Calculations on trigonal PmPdSbO6 [P-31c] with r²SCAN shifted to the HSE06 gap yield an index of refraction at 589 nm for light polarized perpendicular to the c-axis of 2.31 and a refractive index along the c axis at 589 nm of 2.16.

With HSE06+D3, we obtain for neutral V_S in trigonal ordered MoSe0.5S1.5 [P3m1] (S-rich) a defect formation energy of 3.46 eV.

With r2SCAN, we obtain for hexagonal strontium hydroxide chloride [P63mc] a largest ω_LO among the polar modes of 3768 cm⁻¹.

Calculations on I-42m Cu2HgSiTe4(001) on Fm-3m MgO(100) with r²SCAN+rVV10 with HSE06 band edges yield an E_v(Cu2HgSiTe4) - E_v(MgO) of 2.61 eV and an E_c(Cu2HgSiTe4) - E_c(MgO) of -3.39 eV.

Calculations on hexagonal Cs2ZrGe3O9 [P63/m] with r2SCAN yield a formation energy relative to the convex hull of 0.0 meV atom⁻¹, a crystal binding energy relative to isolated atoms of 5.28 eV/atom and a theoretical density of 4.73 g/cm3.

Calculations on triclinic Na2PdCr2O8 [P-1] with r²SCAN shifted to the HSE06 gap yield a long-wavelength refractive index of 2.17, an optical permittivity ε_opt of 4.71, a real part of the complex refractive index at 589 nm of 2.32, a long-wavelength Δn of 0.336, a birefringence Δn at 589 nm of 0.471 and a direct absorption edge (α = 1 μm⁻¹) of 2.73 eV.

With r2SCAN, we obtain for triclinic OsNb8Mo3O32 [P1] a modulus of rigidity (G) of 55 GPa and a modulus of elasticity of 146 GPa.

Calculations on tetragonal Hf3Pd12Au [P4/mmm] with r2SCAN yield a DOS at the Fermi level of 0.24 per eV per atom.

Calculations on orthorhombic Ca2PF(0 1 0) surface [Pmmn] (8.5 Å film) with HSE12s yield a computed energy gap of 0.66 eV.

Calculations on monoclinic LaAlTe2 [Pm] (-2.4% uniaxial strain along [001]) with SCAN0 yield a computed direct band gap of 1.581 eV.

Calculations on AgTi(SO4)2 [C2/m] with r²SCAN+U yield a formation energy relative to the convex hull of 16 meV atom⁻¹ and a theoretical density of 3.66 g/cm3.

Calculations on Ca3U2PuN6 [C2/m] with r2SCAN yield a shortest U–N distance of 2.25 Å, a shortest Pu–N distance of 2.44 Å and a shortest Ca–N distance of 2.51 Å.